Calculated properties

Ta₀.₆₂Cu₀.₃₈ glass by r²SCAN (remark: a learned potential made the glass; some cells are partly ordered) -> density of states N(EF) 0.71 per eV per atom, noninteracting Sommerfeld coefficient 2.0 ×10⁻⁴ k_B/K per atom
rhombohedral Hf₅B₂CTe₂ (No. 166) by a learned potential, harmonic, at constant volume, on a structure that the potential relaxed and DFT didn't -> lattice specific heat Cv at 298 K (harmonic phonons, ML potential) 213 J/(mol K)
hexagonal CaAs₂O₆ (No. 193) by r²SCAN -> constant-volume heat capacity (Cv, 50 K) 14.4 J/(mol K), constant-volume heat capacity (Cv, 100 K) 49.5 J/(mol K), constant-volume heat capacity (Cv, 200 K) 112.5 J/(mol K), constant-volume heat capacity (Cv, 298 K) 153.9 J/(mol K), constant-volume heat capacity (Cv, 600 K) 201.6 J/(mol K), constant-volume heat capacity (Cv, 1000 K) 216.0 J/(mol K)
monoclinic KHg₂F₅ (No. 14), element: F by r2SCAN, harmonic -> r2SCAN ratio of the top to the bottom of the first phonon gap (1 if gapless) 1.03, r2SCAN-calculated energy of zero-point motion 33.6 meV atom⁻¹, r2SCAN phonon entropy Sph(298 K) 269.6 J/(mol K), mean vibrational frequency of the fluorine atoms calculated with r2SCAN 225 cm^-1, r²SCAN average force constant of fluorine 65 N/m, 1D u_rms(F) at 0 K (r2SCAN) 0.0702 Å
monoclinic CuTi₂Sb₂P (No. 8) by PBEsol+DMFT -> Sommerfeld coefficient 9.282 mJ/(mol K²)
orthorhombic AgSb (No. 63) by r2SCAN+rVV10 -> E above hull 103 meV atom⁻¹, energy of cohesion 2.88 eV atom⁻¹, electronic density of states at the Fermi level N(EF) 0.37 per eV per atom, bare Sommerfeld coefficient 1.74 mJ/(mol K²), density ρ 8.53 g/cm^3, formation energy with SOC 0.104 eV atom⁻¹
tetragonal FeIr₈ (No. 139), ε_biax = +1% in the (001) plane by PBEsol+DMFT -> Sommerfeld coefficient 29.538 mJ/(mol K²)
Ir3Si2 (P-3m1) by r2SCAN, quasi-harmonic to first order, at constant pressure, with the electrons' part, if any -> constant-pressure heat capacity Cp at 300 K computed with the r2SCAN functional 113.0 J/(mol K)
monoclinic Co₃Sn₃As₄ (No. 15) by PET-MAD, harmonic, at constant volume, on a structure that the potential relaxed and DFT didn't -> lattice specific heat Cv at 298 K (harmonic phonons, ML potential) 233 J/(mol K)
PbMo₆Se₈ Chevrel phase by PBEsol+DMFT at 600 K with a fixed double counting, paramagnetic -> gap in the paramagnetic DMFT spectral function 0.0 eV, m*/m_band (DMFT) 1.12, DMFT-calculated electronic heat capacity coefficient per f.u. 16.7 mJ/(mol K²), maximum instantaneous local moment along a single axis (DMFT) 1.72 μ_B, maximum persistent local moment μ_loc (one Cartesian component, paramagnetic DMFT) 0.10 μ_B [lab value: band gap 0 eV (Chevrel phase, a metal, no gap), Sommerfeld coefficient 28.1 mJ/(mol K²) (Chevrel phase)]
orthorhombic MgNi₂P (No. 62) by r²SCAN -> vibrational contribution to the entropy at 50 K 5.6 J/(mol K), vibrational contribution to the entropy at 100 K 26.0 J/(mol K), vibrational contribution to the entropy at 200 K 69.6 J/(mol K), vibrational contribution to the entropy at 298 K 103.2 J/(mol K), vibrational contribution to the entropy at 600 K 168.4 J/(mol K), vibrational contribution to the entropy at 1000 K 218.4 J/(mol K)
tetragonal MgPd₉Te₂ (No. 123) by r²SCAN -> E above hull 88 meV atom⁻¹, energy of cohesion 3.88 eV atom⁻¹, electronic density of states at the Fermi level N(EF) 0.68 per eV per atom, bare Sommerfeld coefficient 19.3 mJ/(mol K²), density ρ 10.57 g/cm^3, formation energy with SOC -0.274 eV atom⁻¹